First-principles data

When La1 N3 W1 (R3c, no. 161) is calculated with DFT-r2SCAN, the NLO coefficient d_powder is 61.5 pm/V, the largest nonlinear optical coefficient d with fundamental and second harmonic polarised in the same direction is 79.3 pm/V and the Miller δ is 0.053 pm/V.